* Fe0.25Mo0.75 (Im-3m, no. 229), random alloy: r2SCAN meta-GGA formation energy 0.12 eV per atom
* WNiB (Pnma, no. 62): r2SCAN meta-GGA formation energy -0.37 eV per atom
* KAuCdSe2 (P2/c, no. 13): DFT (PBEsol) formation energy -0.62 eV per atom
* Pd14PtAl (Amm2, no. 38): r2SCAN meta-GGA formation energy -0.16 eV per atom